Calculated properties

Formula, Space group, Theory, Result
Y2Ni5Si2, P4/mmm, r2SCAN+rVV10, volume of the conventional unit cell 129.5 Å³; number of formula units Z 1
Ru2Ge3, Pbcn, r2SCAN+rVV10, volume of the conventional unit cell (Z = 8) 602.0 Å³; volume per atom 15.05 Å³